Calculated properties

PET-MAD corrected by r2SCAN+rVV10, by classical dynamics gives KCuSc2Te4 (space group P2/m) (remark: an upper limit) a log Cu tracer diffusivity (or upper bound) in the defect-free crystal at 600 K of -6.62 log₁₀ of cm²/s and a log10 partial ionic conductivity of copper at 600 K with no defects introduced (DFT-corrected force-field MD, value or upper bound) of -2.59 S/cm.
PET-MAD corrected by r2SCAN, by classical dynamics gives Cu6Ga4S9 (space group P1) (element: Cu, temperature: 600, vacancies: 0) a log Cu tracer diffusivity (or upper bound) in the defect-free crystal at 600 K of -5.79 log₁₀ of cm²/s, a log10 partial ionic conductivity of copper at 600 K with no defects introduced (DFT-corrected force-field MD, value or upper bound) of -0.98 S/cm and an Arrhenius activation energy of copper diffusivity in the pristine bulk crystal from MD simulations using a DFT-corrected machine-learning potential of 0.22 eV.